Crystal; Symmetry; Case; Method; Remark; Result
NbW2MoC4; Cmm2; -; GGA-PBEsol; -; K_0 365 GPa
film of tetragonal AlInP2(112) [zincblende (110)] on tetragonal CuAlSe2(110), fit 2; -; -; r2SCAN+rVV10; not checked against measurements; "ΔE_v (film relative to the substrate) -0.34 eV; ΔE_c (film relative to the substrate) -0.05 eV"
cubic InNaFr2Br6; No. 225; -; r2SCAN+rVV10; -; "formation energy relative to the convex hull 0.0 meV/atom; ρ 5.16 g cm⁻³; formation energy with SOC -1.621 eV per atom"
Ti3Pt4Sb4; I-42m; electrons; r2SCAN + SOC; The undoped crystal's own electrons and holes change the coefficient by 10 μV/K or more up to 10¹⁹ per cm³ at 900 K, and the second set's often at heavier doping and lower temperature too. Those values hang on the gap, and on giving electrons and holes the same relaxation time. HSE06 gives these bands a gap of 1.37 eV; maximum PF/τ at 300 K with a Seebeck coefficient of at least 100 μV/K in magnitude 5.1 ×10¹⁰ W/(m K² s)
K2Re3S6; C2/c; -; r2SCAN shifted to the HSE06 gap; -; "computed absorption threshold measured from the band-gap energy 0.22 eV; absorption threshold for vertical transitions at α = 10 μm⁻¹ 2.81 eV; coefficient of direct absorption for 589 nm light 0.00 per μm; ideal PCE at 0.5 μm absorber thickness (direct transitions only) 12.7 %"
In0.25Al0.1875Ga0.5625As/Al0.625Ga0.375As0.75Sb0.25 on GaAs(001); -; -; HSE06 + SOC; -; "ΔE_c (second layer relative to the first layer) 0.279 eV; ΔE_v (first layer relative to the second layer) -0.124 eV; computed band gap E_g of the first layer 1.26 eV; computed band gap E_g of the second layer 1.42 eV"
monoclinic PtLa4PS2; No. 10; -; r2SCAN+rVV10; -; "principal component of the electric field gradient at the phosphorus site 0.69 ×10²¹ V/m²; asymmetry parameter of the electric field gradient at P 0.34"
triclinic MnAmSe2O6Cl; No. 2; -; r2SCAN+U; -; "Cl NQCC (absolute value) 3.84 MHz; highest NQR transition frequency for Cl 2.21 MHz"